{"compound": "orthorhombic Cd2OSe(100) slab", "space_group": "Pnma", "system": "6.0 Å film", "method": "r2SCAN+D4", "surface electron affinity [eV]": 4.37}
{"compound": "Nd2(C2O4)3·6H2O", "space_group": "P-1", "system": "(1-10) surface, ending in H over half a plane of O2H2, H, H, half a plane of O, H, half a plane of O, NdOH (out of NdO2H2), O and CO2, from the bulk band edges", "method": "r2SCAN+rVV10", "remark": "4f levels left out", "surface electron affinity [eV]": 2.40}
{"compound": "MgZnSi2P4", "space_group": "I-4", "system": "(110) surface, ending in P over MgSi, from the bulk band edges", "method": "hybrid DFT (HSE06)", "surface electron affinity [eV]": 3.67}
{"compound": "tetragonal CoCu2Ba2O2S2(001) slab", "space_group": "I4/mmm", "system": "terminated by half a layer of Cu over S, from the bulk band edges", "method": "DFT (r2SCAN)", "surface electron affinity [eV]": 4.11}
{"compound": "Nb2O3", "space_group": "R-3", "system": "(10-11) surface, ending in O over O and 2 Nb, from the bulk band edges", "method": "hybrid DFT (HSE06)", "surface electron affinity [eV]": 3.53}
{"compound": "rhombohedral MgHgS2 (magnesium mercury sulfide)", "space_group": "R3m", "system": "(01-18) surface, terminated by HgS (out of MgHgS2) over MgHgS2, from the bulk band edges", "method": "DFT (r2SCAN)", "surface electron affinity [eV]": 5.07}
{"compound": "NbIrS4", "space_group": "Pmn21", "system": "(013) surface, ending in S over S (out of IrS2), half a plane of S, Nb (out of Nb2S), S, IrS, NbS and S, from the bulk band edges", "method": "hybrid DFT (HSE06)", "surface electron affinity [eV]": 5.47}
{"compound": "orthorhombic Ba2La2Co4O11 (barium lanthanum cobalt oxide)", "space_group": "Pmmm", "system": "(011) surface, terminated by half a layer of O over O, from the bulk band edges", "method": "DFT (r2SCAN)", "surface electron affinity [eV]": 4.62}
{"compound": "orthorhombic GaTaO4 (gallium tantalum oxide)", "space_group": "Cmmm", "system": "(010) surface, terminated by O over GaTaO2, from the bulk band edges", "method": "DFT (r2SCAN)", "surface electron affinity [eV]": 4.96}
{"compound": "MgHg2Te3", "space_group": "Cc", "system": "(010) surface, 13.7 Å film", "method": "MS-B86bl", "surface electron affinity [eV]": 4.07}
{"compound": "orthorhombic Al4GaPAs4(100) slab", "space_group": "Imm2", "system": "8.0 Å film", "method": "DFT (PBEsol)", "surface electron affinity [eV]": 4.25}
{"compound": "triclinic BiAgP2S6(10-1) slab", "space_group": "P-1", "system": "terminated by S over S, S, S and AgBi, from the bulk band edges", "method": "r2SCAN+rVV10", "surface electron affinity [eV]": 4.58}
{"compound": "half-Heusler ScAuSn", "space_group": "F-43m", "system": "(110) surface, ending in ScAuSn over ScAuSn, from the bulk band edges", "method": "DFT (r2SCAN)", "surface electron affinity [eV]": 4.08}
{"compound": "monoclinic Gd2Si2O7(10-1) slab", "space_group": "P21/c", "system": "terminated by O over O, O and O, from the bulk band edges", "method": "DFT (r2SCAN)", "surface electron affinity [eV]": 3.15}
{"compound": "ZnGa2SiAs4", "space_group": "I-42m", "system": "(110) surface, ending in Ga2As2 over ZnSiAs2, from the bulk band edges", "method": "hybrid DFT (HSE06)", "surface electron affinity [eV]": 3.66}
{"compound": "monoclinic InTeS(010) slab", "space_group": "P21/c", "system": "terminated by half a layer of S over InTe, from the bulk band edges", "method": "hybrid DFT (HSE06)", "surface electron affinity [eV]": 4.68}